First-principles data

Compound  Symmetry  Theory  Average electron effective mass [m_e]  measured
cubic SnBaO3  #221  r²SCAN+rVV10  0.21  SnBaO3 (cubic perovskite, Pm-3m): electron mass 0.19 m_e (film, 1.6e+19 carriers per cm³, at or below this carrier density)